Calculated properties

[PBEsol+D3(BJ)] CsBa₂PCl₂ (P6̄m2, No. 187): unit-cell volume = 206.2 Å³, number of atoms in the cell = 6
[HSE] β-MnO₂ (P4₂/mnm, No. 136): volume of the conventional unit cell = 54.51 Å³, number of formula units Z = 2
[GGA-PBEsol] PdAgZnCd (F4̄3m, No. 216): unit-cell volume = 254.4 Å³, number of atoms in the cell = 16
[r2SCAN+rVV10] TaSe2 (P63/mmc): volume of the unit cell = 134.4 Å³, number of atoms in the cell = 6
[WC] HgZnTe₂ (R3m, No. 160): unit cell volume (hexagonal axes) = 739.5 Å³, number of formula units Z = 6, volume per atom = 30.81 Å³
[DFT-LDA] Cd₂MgS₂Te (P3m1, No. 156): volume of the unit cell = 156.9 Å³, number of atoms in the cell = 6
[r²SCAN] Sc₅Te (P4/mmm, No. 123): cell volume = 144.4 Å³, number of atoms in the cell = 6, volume per atom = 24.06 Å³
[r²SCAN] Mn3IrAl2 (Amm2): unit cell volume (12 atoms) = 168.0 Å³
[MS1] ordered Sr₀.₅Ca₀.₅Sc₂O₄ (F4̄3m, No. 216): unit cell volume = 788.8 Å³, number of atoms in the cell = 56
[r²SCAN] Nd₂CdGe₂ (P4/mbm, No. 127): cell volume V = 243.8 Å³, number of atoms in the cell = 10
[DFT-LDA] rock-salt ZrN (Fm3̄m, No. 225): cell volume = 91.74 Å³, number of atoms in the cell = 8
[r²SCAN] breithauptite (NiSb) (P6₃/mmc, No. 194): conventional cell volume = 68.47 Å³, number of atoms in the cell = 4